Q: What does Boltzmann equation in PET-MAD, on a structure that the potential relaxed and DFT didn't give for LaLuSc2O6 (space group Pmn21) (temperature: 300)?
A: The BTE-calculated κ_latt in the direction of easiest heat flow at 300 K (ML interatomic potential) is 4.83 W/m-K, the smallest principal value of the MLIP-based BTE lattice thermal conductivity tensor at 300 K is 3.15 W/m-K, the anisotropy factor κ_lat(max)/κ_lat(min) at T = 300 K from the BTE with MLIP force constants is 1.53 and the isotropic average of κl at 300 K in the absence of isotopic disorder (MLFF-based Boltzmann transport calculation) is 3.90 W/m-K.